r2SCAN+rVV10 predicts that Ba2LaGaS5 (No. 2) has an EFG Vzz (La) of 4.70 ×10²¹ V/m², an EFG asymmetry parameter η at the La site of 0.57, a magnitude of the La quadrupole coupling constant of 23.4 MHz, a max. NQR freq. (La) of 4.85 MHz, an EFG Vzz (Ga) of -4.23 ×10²¹ V/m² and an EFG asymmetry parameter η at the Ga site of 0.88.
r2SCAN meta-GGA predicts that Mg4Ag3In2 (No. 12) has an EFG Vzz (In) of -0.55 ×10²¹ V/m², an EFG asymmetry parameter η at the In site of 0.71, a magnitude of the In quadrupole coupling constant of 10.3 MHz and a max. NQR freq. (In) of 1.65 MHz.